First-principles data

When monoclinic Ni2Fe2Pd3 (#8) is calculated with DFT-r2SCAN (remark: another spin order may be lower), the M_tot per f.u. is 8.57 μB.
When cubic PtFeCo6 (#225) is calculated with revPBE (remark: another spin order may be lower), the net magnetisation is 12.92 μB per formula unit.
We ran DFT-r2SCAN on Ni9RhPt2 (P4/mmm) and found that its total spin moment per formula unit is 9.27 μB.
We ran DFT-PBEsol on C15 CeMg2 (#227) (remark: other calculations of this phase find no net moment) and found that its magnetic moment is 1.04 μB per formula unit.
When cubic Ba2FeTaO6 (#225) is calculated with DFT-r2SCAN, the total magnetic moment per formula unit is 0.00 μB.
We ran DFT-HSE06 on tetragonal ThCdSbN (#129) and found that its total spin moment is 0.00 μB per formula unit.
When hexagonal CsVCl3 is calculated with DFT-PBEsol (remark: not the ground state), the total magnetic moment per formula unit is 2.4 μB.
When orthorhombic Ho3SnSe2 (#71) is calculated with r2SCAN+rVV10 (remark: 4f moments left out), the M_tot per f.u. is 0.00 μB.
We ran r2SCAN+rVV10 on tetragonal CsCuO (#139) and found that its total spin moment per formula unit is 0.00 μB.
We ran DFT-r2SCAN on rhombohedral Ge3Ir2Te3 (#148) and found that its total spin moment per formula unit is 0.00 μB.
We ran r2SCAN+rVV10 on tetragonal CdBr2 (#122) and found that its M_tot per f.u. is 0.00 μB.
When monoclinic MgV2Cl6 (#12) is calculated with r2SCAN+U+rVV10, the total spin moment per formula unit is 0.00 μB.